With DFT-PBEsol, we obtain for K2NaSb (P63mc) a conventional cell volume (Z = 2) of 301.9 Å³ and a volume per atom of 37.74 Å³.
Calculations on MoSiC2 (P-4m2) with DFT-PBEsol yield a conventional cell volume (Z = 1) of 46.42 Å³ and a volume per atom of 11.61 Å³.
Calculations on ScRe (Pm-3m, No. 221) with DFT-PBE yield a conventional cell volume (Z = 1) of 34.46 Å³.
With PET-OMat-S (machine-learned potential), we obtain for Au2AgSn2 (P3m1, No. 156) a conventional cell volume of 115.9 Å³, a number of formula units Z of 1 and a volume per atom of 23.18 Å³.